Calculated properties

When kesterite Ag2ZnGeS4 [I-4] (at 300 K) is calculated with r²SCAN, the lattice component of thermal conductivity (κ$_l$) is 0.74 W/m·K, the isotopically pure lattice thermal conductivity is 0.75 W/m·K, the lattice thermal conductivity including grain-boundary scattering (100 nm grains) is 0.64 W/m·K, the lattice thermal diffusivity is 0.42 mm²/s, the heat capacity at constant volume (C$_v$) is 1.76 MJ/(m³ K) and the heat-capacity-weighted anharmonic linewidth (% of frequency) is 4.2.

When Y2PtAuGa4 [Amm2] is calculated with r²SCAN, the n(Y 4d) per atom summed over filled states is 2.1, the DOS-weighted average of E − E$_F$ over occupied Y 4d states is -2.84 eV, the n(Pt 5d) per atom summed over filled states is 8.9, the DOS-weighted average of E − E$_F$ over occupied Pt 5d states is -3.80 eV, the n(Au 5d) per atom summed over filled states is 9.4 and the DOS-weighted average of E − E$_F$ over occupied Au 5d states is -5.66 eV.

When Hf$_{20.7}$Si$_{8.9}$Ta$_{3.3}$O$_{67.2}$ glass is calculated with r²SCAN+rVV10 (remark: a learned potential made the glass), the constant-volume specific heat (harmonic approximation, 500 K) is 0.383 J g⁻¹ K⁻¹ and the constant-volume specific heat (harmonic approximation, 600 K) is 0.399 J g⁻¹ K⁻¹.

We ran r²SCAN on Pt$_2$Si on top of InAlP$_2$ (110) and found that its interfacial energy is 0.64 J/m².

When PtCrSnO$_6$ [P4$_2$nm] (temperature: 600 K) is calculated with r²SCAN, the phonon thermal conductivity in the a direction inside one 100 nm grain is 7.2 W/m·K, the intragranular κ$_{lat}$ along the b axis (grain size 100 nm) is 7.2 W/m·K and the c-axis κ$_{ph}$ within one 100 nm crystallite is 6.5 W/m·K.

When B11 TiCu (+2.25% [110]/[001] shear strain) is calculated with HSE12s, the calculated energy gap is 0.00 eV.

We ran r²SCAN+rVV10 on NbVS$_5$ [P2$_1$/m] and found that its electric field gradient V$_{zz}$ at Nb is -2.66 ×10²¹ V/m², its η of the EFG at Nb is 0.51, its Nb quadrupolar coupling magnitude is 20.5 MHz, its highest zero-field quadrupole resonance frequency of the Nb nuclei is 3.35 MHz, its electric field gradient V$_{zz}$ at V is 1.50 ×10²¹ V/m² and its η of the EFG at V is 0.48.

We ran r²SCAN with HSE06 band edges on a vacancy on the O sublattice (V$_{O}$) in scandium(III) selenite (Sc$_2$(SeO$_3$)$_3$) [P6$_3$/m] (12i position, fractional coordinates 0.17, 0.75, 0.58) (remark: further charges may be stable) and found that its charge-state transition level (+/2+) referenced to the VBM is 1.61 eV, its charge-state transition level (+/2+) under the CBM is 4.10 eV, its charge-state transition level (0/+) referenced to the VBM is 2.34 eV and its charge-state transition level (0/+) under the CBM is 3.37 eV.

When Heusler Co2NbAl [Fm-3m] is calculated with r²SCAN, the real part ε$_1$ of the complex permittivity for 633 nm light is 30 and the Im(ε) at 633 nm is 13.

When BeHg$_3$S$_4$ [P$\bar{4}$3m] is calculated with rMGGAC, the photon energy at which the absorption coefficient reaches 10 μm⁻¹ is 2.899 eV, the reflectance at 589 nm is 21.72 %, the refractive index at 589 nm is 2.721, the Im(ñ) at 589 nm is 0.242, the refractive index at 193 nm is 2.195 and the Im(ñ) at 193 nm is 1.366.

We ran r²SCAN on La$_2$Pd$_2$Cu$_3$ [C2/m] and found that its electric field gradient V$_{zz}$ at La is -7.13 ×10²¹ V/m², its η of the EFG at La is 0.19, its La quadrupolar coupling magnitude is 35.5 MHz, its highest zero-field quadrupole resonance frequency of the La nuclei is 7.59 MHz, its electric field gradient V$_{zz}$ at Pd is 12.3 ×10²¹ V/m² and its η of the EFG at Pd is 0.27.

When PtC10N2H8Cl2F2 [P-1] is calculated with r²SCAN+rVV10, the density-of-states mass of conduction electrons is 4.4 m0, the CB effective density of states at 300 K is 2.3e+20 per cm³, the energy distance from the lowest conduction band to the next is 0.29 eV, the DOS effective mass m*$_{DOS}$ (holes) is 17 m0, the effective DOS N$_v$ (T = 300 K) is 1.7e+21 per cm³ and the ΔE(VB1–VB2) is 0.28 eV.

We ran r²SCAN+rVV10 on C$_{11}$H$_{20}$Cl$_3$GaN$_2$ [P$\bar{1}$] and found that its m$_h$* at 26° from [111] is 5.5 m0, its hole effective mass at 16° from the c axis is 15 m0 and its m$_h$* at 9° from [1$\bar{1}$0] is 32 m0.

We ran r²SCAN+SOC on MgYAlSn2 [P3m1] and found that its calculated energy gap is 0.00 eV.

When the (101) surface of PrCo2P2 [I4/mmm] (ending in P over Co) is calculated with r²SCAN, the outward displacement of the outermost P atoms relative to the slab centre is 0.00 Å.

When NaCl-type gallium mononitride is calculated with r²SCAN, the highest Gamma-point phonon wavenumber of the calculated cell is 264.2 cm^-1.

We ran r²SCAN on Ga(OH)$_3$ [R$\bar{3}$] and found that its ΔE$_{hull}$ is 0.0 meV/atom, its cohesive energy is 4.06 eV atom⁻¹ and its ρ$_{calc}$ is 3.88 g cm⁻³. As measured, Ga(OH)3 (Im-3) has a density of 3.84 g/cm³.

When silicon diphosphate (SiP$_2$O$_7$) [Pa$\bar{3}$] is calculated with r²SCAN, the calculated direct gap E$_g$^dir is 6.68 eV.

We ran r²SCAN on Zr$_2$ZnC [R$\bar{3}$m] and found that its (ρλ)_max (worst transport axis) is 31.5 ×10⁻¹⁶ Ω m².

We ran HSE on a vacancy on the Ti sublattice (V$_{Ti}$) in rutile titanium(IV) oxide [P4$_2$/mnm] (remark: sensitive to the host's soft mode) and found that its metastable charge-state transition level (2-/-) referenced to the VBM is 1.24 eV, its metastable charge-state transition level (2-/-) under the CBM is 2.15 eV, its metastable charge-state transition level (3-/2-) referenced to the VBM is 1.35 eV, its metastable charge-state transition level (3-/2-) under the CBM is 2.03 eV, its metastable charge-state transition level (4-/3-) referenced to the VBM is 0.32 eV and its metastable charge-state transition level (4-/3-) under the CBM is 3.07 eV.

When Co$_3$Ga [Immm] is calculated with r²SCAN, the electric field gradient V$_{zz}$ at Ga is 2.56 ×10²¹ V/m², the η of the EFG at Ga is 0.96, the Ga quadrupolar coupling magnitude is 10.6 MHz and the highest zero-field quadrupole resonance frequency of the Ga nuclei is 6.04 MHz.

When CuMnGaS$_3$ [Cm] is calculated with r²SCAN, the K$_0$ is 75 GPa.

When AlB2-type niobium diboride is calculated with PBEsol+DMFT, the maximum PM-phase persistent d-shell moment is 0.055 μB, the maximum instantaneous local moment of a d shell is 1.677 μB and the m*/m$_{band}$ is 1.061.

When La$_2$ZrO$_5$ [Pnma] is calculated with r²SCAN, the n(O 2p) per atom summed over filled states is 4.8 and the VBM-referenced center of mass of the occupied O 2p partial DOS is -1.51 eV.

When YAu [Cmcm] (cell parameters taken from YPd) is calculated with SevenNet-l3i5 (machine-learned potential), the frequency of the lowest Γ-point optical mode (negative values denote imaginary frequencies) is 60.89 cm^-1.

We ran RPBE on the (10-10) surface of RhAuSn2 [P-3m1] (slab: large) and found that its RPBE adsorption energy of CO is -0.83 eV.

When amorphous Al56Zr39Ti5 oxide is calculated with r²SCAN+rVV10 (remark: a learned potential made the glass), the mean Z*_Al is 2.95 e, the mean Z*_O is -2.19 e, the mean Z*_Ti is 4.50 e and the mean Z*_Zr is 4.83 e.

We ran r²SCAN on BaCa$_2$Cu$_2$Ge$_2$ [R$\bar{3}$m] and found that its real part ε$_1$ of the complex permittivity for 633 nm light is 13 and its Im(ε) at 633 nm is 17.

We ran r²SCAN on Ca2AlSbO6 [P21/c] (at 300 K) and found that its phonon frequency below which 50% of the heat is carried for a grain size of 100 nm is 104 cm^-1 and its phonon frequency below which 90% of the heat is carried for a grain size of 100 nm is 365 cm^-1.

When holes in Bi2(SO4)3 [C2/c] is calculated with r²SCAN + SOC, the 600 K Seebeck coefficient when doped to 1e+18 carriers per cubic centimeter is 790 uV/K, the 600 K Seebeck coefficient when doped to 1e+19 carriers per cubic centimeter is 592 uV/K, the 600 K Seebeck coefficient when doped to 1e+20 carriers per cubic centimeter is 393 uV/K and the 600 K Seebeck coefficient when doped to 1e+21 carriers per cubic centimeter is 190 uV/K.

When a Sr–vacancy defect pair (Sr$_{La}$–V$_{La}$) in hexagonal lanthanum(III) oxide is calculated with HSE (remark: the host may rearrange around Sr_La–v_La(-2)), the net spin magnetic moment m$_s$ at defect charge -2 is 0 μB.

We ran r²SCAN on Y$_2$SiO$_4$Se [Pbcm] and found that its 44 component of the elastic stiffness tensor in Voigt notation is 60.4 GPa, its 55 component of the elastic stiffness tensor in Voigt notation is 54.6 GPa and its 66 component of the elastic stiffness tensor in Voigt notation is 70.5 GPa.